Simulation summary

[PBE+D3(BJ)] S4 Sn1 Zr1 (P2/m), sheet, 2L: cleaving energy = 0.37 J/m^2
[PBE+D3(BJ)] Al1 Cl1 O1 (Pmmn), sheet, thickness 1 layer: cleaving energy = 0.23 J/m^2